DFT results

* monoclinic C4H7BrINTe2 (No. 9): DFT-HSE06 a 18.64 Å, lattice parameter b 6.492 Å, c-axis length 13.34 Å, theoretical density 2.987 g/cc, average nearest-neighbor distance 1.472 Å, conventional-cell β 133.0 degrees
* Sc2In3Ga3N8 (Cm), neutral N vacancy (site 6 of 8), 32-atom cell, from the pure elements: DFT-HSE06 (remark: doubtful: it includes the strain energy of another functional's geometry) formation energy E_f 2.48 eV
* triclinic AgCuI2Br6 (No. 2): DFT-HSE06 calculated monolayer band gap 0.79 eV
* tetragonal ScHfNb (No. 129): DFT-r2SCAN maximum ρλ over the transport axes 43.9 ×10⁻¹⁶ Ω m², spin polarisation of the current 4 %
* rhombohedral CsPbCo2Br8 (No. 148): DFT-HSE06 calculated E_gap 0.28 eV
* hexagonal MgCrB4 (No. 191): r²SCAN + SOC orbital moment of Cr for a-axis magnetisation -0.021 Bohr magnetons
* monoclinic Y2WCrC3 (No. 8): DFT-r2SCAN shear modulus μ 78.6 GPa, tensile modulus 201 GPa, Poisson's ratio ν 0.28, theoretical density 7.47 g/cc, K 149 GPa, universal anisotropy 0.42
* tetragonal SrH2Br4 (No. 122): r²SCAN+rVV10 shifted to the HSE06 gap real part of the refractive index at 589 nm with the electric field perpendicular to c 1.95, refractive index nc at 589 nm 1.75
* Hf2Ir3Zn2 (C2/m): DFT-r2SCAN absorptive part of the interband relative permittivity at 3 eV 14, absorptive part of the interband relative permittivity at 5 eV 15
* tetragonal FeTiSbO6 (No. 102): r²SCAN+U averaged Fe self-IFC 232 N/m, averaged Ti self-IFC 301 N/m, averaged Sb self-IFC 551 N/m, averaged O self-IFC 227 N/m
* tetragonal Fe4Ni15Sb (No. 123): DFT-r2SCAN Fermi-level DOS including spin-orbit effects 0.58 per eV per atom
* zinc-blende mercury(II) telluride, at a pressure of 2 GPa: HISS calculated min. direct gap 0.374 eV [experimental value: HgTe (F-43m) at ambient pressure: band gap 0.0 eV (300 K)]
* trigonal HfTa2Co9 (No. 164), double counting: fixed, bands: r2scan, kelvin: 600: r²SCAN+DMFT at 600 K with a fixed double counting, paramagnetic calculated paramagnetic-phase band gap from dynamical mean-field theory 0.0 eV, mass renormalisation factor within DMFT 1.41, largest long-lived local moment of the paramagnet along a single axis from dynamical mean-field theory 0.17 Bohr magnetons, maximum instantaneous local moment along a single axis (DMFT) 1.41 Bohr magnetons
* cadmoselite (cadmium(II) selenide), r2SCAN+rVV10 optimized structure: DFT-PBEsol (remark: on the structure from r²SCAN+rVV10, of the electrons alone, at long wavelengths) optical index n 2.82, birefringence Δn 0.00881 [experimental value: refractive index 2.5 (single crystal, at 10000 nm), size of the birefringence 0.0195 (single crystal, at 2600 nm)]
* CuInSn2O6 (R3), +1% uniaxial strain along [11-20]: OFR2 (remark: doubtful: the average over energy may be far from the value at the Fermi level itself, and can even change the other way) density of states N(E) averaged over approximately EF ± 0.2 eV 0.723 states/eV per atom
* monoclinic gallia, substitutional N on the O site, 4i site at (0.5, 0, 0.76): DFT-HSE06 E(+/0) - E_VBM 1.64 eV, E_CBM - E(+/0) 2.57 eV, E(0/−) - E_VBM 2.97 eV, E_CBM - E(0/−) 1.23 eV [experimental value: Ga2O3 (β, C2/m): defect level above the valence band 0.165 eV (film, for N, acceptor)]